DFT results

r2SCAN+rVV10 with HSE06 band edges run on 3C-Ag(111)/monoclinic Nb2O5(100) contact (remark: this method failed a lab check: a barrier's change between two metals on one substrate) finished: Φ_Bn = 0.176 eV, Φ_Bp = 3.93 eV
SG4 run on Au2Cu2SnSb (space group R3m) finished: DOS within ~0.2 eV of E_F = 0.343 states/eV per atom
HSE06+SOC run on Bi2Se3 (space group #12) finished: Seebeck coefficient S of the undoped material in its most conductive direction at 300 K = -325 uV/K, Seebeck coefficient S of the undoped material in its most conductive direction at 600 K = -406 uV/K, Seebeck coefficient S of the undoped material in its most conductive direction at 900 K = -257 uV/K, thermopower S at 300 K (undoped, direction of second-highest electrical conductivity) = -722 uV/K, thermopower S at 600 K (undoped, direction of second-highest electrical conductivity) = -233 uV/K, thermopower S at 900 K (undoped, direction of second-highest electrical conductivity) = -204 uV/K
DSH run on Lu2TiO5 (space group #11), neutral O-site vacancy (next to 3 Lu and 1 Ti), 32-atom host supercell finished: calculated largest energy gap near the Fermi level = 3.792 eV, calculated electronic gap between occupied and empty levels = 2.653 eV
r2SCAN run on NaAgGaAlO4 (space group #82) finished: calculated E_g = 1.65 eV
r2SCAN run on SrAsO3 (space group Cm) finished: As 4s PDOS per atom integrated over occupied states = 0.9, VBM-referenced center of mass of the occupied As 4s partial DOS = -7.86 eV, As 4p PDOS per atom integrated over occupied states = 1.5, VBM-referenced center of mass of the occupied As 4p partial DOS = -4.60 eV, O 2p PDOS per atom integrated over occupied states = 5.1, VBM-referenced center of mass of the occupied O 2p partial DOS = -3.07 eV
r2SCAN run on Ba2Pd3Ga4Sn (space group #115) finished: optical reflectivity R at 450 nm = 49 %, optical reflectivity R at 550 nm = 59 %, optical reflectivity R at 633 nm = 65 %, optical reflectivity R at 650 nm = 65 %
r2SCAN+rVV10 run on Rb4Ag2SbP (space group #38) finished: K_0 = 21 GPa
r2SCAN run on Sc2Zn2Ga3 (space group #63) finished: ΔE_f = -0.51 eV atom⁻¹
r2SCAN+rVV10 run on cubic Ir(110) on top of trigonal Si3N4(10-10) finished: shortest interatomic distance across the interface = 2.06 Å, interface dipole (ID) = -1.16 eV
r2SCAN run on TbCo2Ge2 (space group #139) finished: CIELAB lightness = 71, CIELAB a* = 2, CIELAB b* (+ yellow, − blue) = 0.00, C*_ab = 2
r2SCAN+rVV10 run on Y2CBr2 (space group #164) finished: electric field gradient V_zz at Y = 0.68 ×10²¹ V/m², asymmetry parameter η of the Y EFG tensor = 0.00, electric field gradient V_zz at C = 0.19 ×10²¹ V/m², asymmetry parameter η of the C EFG tensor = 0.00, electric field gradient V_zz at Br = 4.48 ×10²¹ V/m², asymmetry parameter η of the Br EFG tensor = 0.00
r2SCAN shifted to the HSE06 gap+SOC run on Rb2KPb2F7 (space group C2/m) finished: index of refraction at 5° to the a-axis for a wavelength of 589 nm = 1.63, refractive index at 589 nm for light polarized along b = 1.63, n(589 nm) nearly ⊥ ab = 1.64
r2SCAN run on LuFeCo (space group #74) finished: mean formation energy of a set of vacancies = 2.37 eV
r2SCAN run on NiZr2N2 (space group #139) finished: CIELAB lightness = 66, CIELAB a* = 0.00, CIELAB b* (+ yellow, − blue) = 3, C*_ab = 3
r2SCAN run on Y3SbO7 (space group Cmcm) finished: Y RMS displacement per axis at 0 K = 0.037 Å, Sb RMS displacement per axis at 0 K = 0.027 Å, O RMS displacement per axis at 0 K = 0.056 Å
derived from diffusion Monte Carlo on cohesion (with LDA's fixed nodes) and from the RPA on formation and cohesion (on r2SCAN's orbitals) run on Ca4As2S (space group #122) finished: RPA underestimate of E_coh = 0.19 eV atom⁻¹
PET-MAD-S 1.6 (machine-learned potential) run on Sb2AsTe (space group C2/m) (remark: doubtful) finished: modulus of rigidity (Hill average) = 22.08 GPa, Hill-averaged Young's modulus = 59.01 GPa, highest Gamma-point phonon wavenumber of the calculated cell = 145.6 cm⁻¹, ΔE relative to the R-3m configuration = 31.73 meV/atom, Poisson's ratio ν_H in the Hill approximation = 0.336, isotropic aggregate V_P = 3.667 km s⁻¹
r2SCANh run on AgCuHgZnBr6 (space group #5) finished: calculated E_g = 1.95 eV
PBE0+SOC run on Zn2TiSnO6 (space group #146) finished: mean atomic volume = 10.7 Å3/atom
MS0 run on GaAlSb2(110) slab (space group #122), d_slab = 13.0 Å finished: E_vac − E_VBM = 4.87 eV
r2SCAN+rVV10 run on C14H18N2O (space group P-1) finished: elastic tensor component C11 = 17.2 GPa, elastic tensor component C12 = 9.9 GPa, elastic tensor component C13 = 8.1 GPa, elastic tensor component C22 = 20.5 GPa, elastic tensor component C23 = 7.0 GPa, elastic tensor component C33 = 24.1 GPa
HSE06 run on RbPdIrO6 (space group #149) finished: max. abs. magnetic moment per Ir atom (within atomic spheres) = 0.69 Bohr magnetons, max. abs. magnetic moment per O atom (within atomic spheres) = 0.26 Bohr magnetons
r2SCAN run on Fe5CoGe2 (space group Pn-3m) finished: ΔE_f = -0.06 eV atom⁻¹
rev-vdW-DF2 run on Li2InGaSe4 (space group I-4) finished: effective mass of electrons = 0.22 m_e
r2SCAN run on Sc2TiSnN (space group #123) finished: real dielectric function ε_1(633 nm) = 1.5, imaginary part of the dielectric constant at a wavelength of 633 nm = 13
r2SCAN run on MgHfAgAu (space group #216) finished: minimum Hf–Ag interatomic distance = 2.88 Å, minimum Hf–Au interatomic distance = 2.88 Å, minimum Mg–Ag interatomic distance = 2.88 Å
r2SCAN+rVV10 run on Ba2Ag2SbP (space group #187) finished: first moment of the normalized phonon density of states = 107 cm⁻¹, θ_D (from mean phonon frequency) = 205 K, largest phonon DOS gap = 0 cm⁻¹, zero-point vibrational energy = 19.9 meV/atom, heat capacity per unit mass at constant volume and 298 K = 0.227 J g⁻¹ K⁻¹
r2SCAN with the coupling to phonons run on Mg3MoB8 (space group #191) finished: electronic specific heat coefficient γ calculated with r2SCAN = 9.56 mJ/(mol K²)
r2SCAN run on Rh2In2Sn (space group #164), biaxially strained by -1.5% in the (0001) plane finished: lattice constant a = 4.392 Å, c-axis length = 5.625 Å, ρ = 9.791 g cm⁻³, mean NN distance = 2.709 Å, shortest center-to-vertex distance in the Rh coordination polyhedron = 2.665 Å, longest Rh bond length in the first coordination shell = 3.020 Å
r2SCAN run on ScZrPt2Zn2 (space group #164) finished: position of the reflectivity dip = 570 nm, R at the reflectance dip = 43 %
PET-OMAD-S (machine-learned potential) run on Ta2In2C (space group #166) finished: elastic constant C44 = 66.01 GPa, Poisson's ratio ν_H in the Hill approximation = 0.280, isotropic aggregate V_P = 4.396 km s⁻¹, shear sound speed (polycrystalline) = 2.431 km s⁻¹, θ_D from elastic constants = 312.9 K